Simulation summary

Pb vacancy diffusion in Pb$_{4}$ZrTi$_{3}$O$_{12}$ (PZT 25/75) (I4mm, no. 107) (ion charge: 2, path: the easiest that leads in all three directions) was studied in r²SCAN on a learned potential's paths, where its migration barrier in all three directions equals 4.03 eV.

Se vacancy diffusion in Zr$_{6}$PtSe$_{2}$ (P-62m, no. 189) (path: the easiest that leads in all three directions) was studied in r²SCAN on a learned potential's paths, where its migration barrier in all three directions equals 3.04 eV.